Simulation summary

compound & space group & method & result \\
\hline
Mo$_2$ZnC & P$\bar{6}$m2 & PET-OMAD-S (machine-learned potential) & unit cell volume 50.78 Å³; number of formula units Z 1 \\
Bi$_4$Sb$_4$SeS$_5$Te$_6$ & Pm & PBE+D3(BJ) & unit cell volume 569.6 Å³; number of atoms in the cell 20 \\
YSc3C2Se2 & P3m1 & SevenNet-0 (machine-learned potential) & unit cell volume 138.2 Å³; number of atoms in the cell 8 \\
LaInPb & I41md & PBE & unit cell volume 391.3 Å³; number of formula units Z 4; volume per atom 32.61 Å³ \\
ZnHgSe$_2$ & P3m1 & SevenNet-l3i5+D3(BJ) (machine-learned potential) & unit cell volume 208.6 Å³; number of formula units Z 2; volume per atom 26.08 Å³ \\
Ca$_2$GaNbO$_6$ & I4/m & r²SCAN & unit cell volume 230.7 Å³; number of atoms in the cell 20 \\
CsZnSb & P6$_3$/mmc & HSE06 & unit cell volume (6 atoms) 222.2 Å³ \\
BaHo$_2$NiO$_5$ & Immm & r2SCAN+U & unit cell volume 242.8 Å³; number of atoms in the cell 18 \\
orthorhombic SrPbO$_3$ & - & SevenNet-0 (machine-learned potential) & unit cell volume 307.5 Å³; number of atoms in the cell 20; volume per atom 15.38 Å³ \\
Cd3ZnO4 & Cmmm & AM05 & unit cell volume (16 atoms) 195.9 Å³ \\
AgScIr$_2$O$_6$ & C2/m & r²SCAN & unit cell volume 1885 Å³; number of atoms in the cell 160; volume per atom 11.78 Å³ \\
RhIn$_3$ & Pm$\bar{3}$m & optB88-vdW & unit cell volume 82.72 Å³; number of atoms in the cell 4; volume per atom 20.68 Å³ \\
CaI$_2$ & P$\bar{3}$m1 & vdW-DF3-opt2 & unit cell volume (Z = 1) 117.8 Å³; volume per atom 39.27 Å³ \\
LaCuGa & C2/m & r2SCAN+rVV10 & unit cell volume 253.5 Å³; number of formula units Z 4 \\
LaSnSi & Cmcm & r²SCAN & unit cell volume (Z = 4) 324.0 Å³ \\
La$_2$Al$_2$SeS$_3$ & Pm & PET-OMat-S (machine-learned potential) & unit cell volume (8 atoms) 179.3 Å³; volume per atom 22.42 Å³ \\
CuLi & Pm$\bar{3}$m & BEEF-vdW & unit cell volume (2 atoms) 26.38 Å³; volume per atom 13.19 Å³ \\
SnSiGe4C2 & Pm & PBEsol & unit cell volume 131.1 Å³; number of formula units Z 1 \\
Fe$_{47}$ZnGe$_{16}$ & I4/mmm & r²SCAN & unit cell volume (128 atoms) 1581 Å³ \\
InMnSn & P4/nmm & PBEsol & unit cell volume 120.6 Å³; number of atoms in the cell 6 \\
BeZn2Te3 & P3m1 & r²SCAN & unit cell volume 159.6 Å³; number of atoms in the cell 6 \\
TaAu$_3$ & P4/mmm & r²SCAN & unit cell volume (4 atoms) 69.80 Å³ \\
Co1 O6 Sr2 Ta1 & Fm-3m & CHGNet 0.3.0 (machine-learned potential) & unit cell volume (Z = 4) 510.0 Å³ \\
Ta$_2$Co & I4/mcm & r²SCAN & unit cell volume (12 atoms) 183.6 Å³; volume per atom 15.30 Å³ \\
K$_4$BeP$_2$ & R$\bar{3}$m & PBE & unit cell volume (hexagonal axes, 21 atoms) 687.2 Å³ \\
hexagonal La$_2$O$_3$ & P$\bar{3}$m1 & WC & unit cell volume (Z = 1) 80.47 Å³ \\
Ga$_3$AlP$_3$N & Pm & MACE-MPA-0 (machine-learned potential) & unit cell volume (8 atoms) 144.0 Å³ \\
ScZr$_2$Mg & I$\bar{4}$m2 & r²SCAN & unit cell volume 182.3 Å³; number of formula units Z 2; volume per atom 22.78 Å³ \\
AlGaS3 & C2/m & PBEsol & unit cell volume (20 atoms) 381.0 Å³ \\
Be2SeS & P-4m2 & PBE & unit cell volume 63.60 Å³; number of formula units Z 1 \\
NaLaTc2O6 & R32 & r²SCAN & unit cell volume (hexagonal axes, 30 atoms) 358.2 Å³ \\
BaCa$_2$NBi & P4/mmm & PBEsol & unit cell volume (Z = 1) 134.0 Å³ \\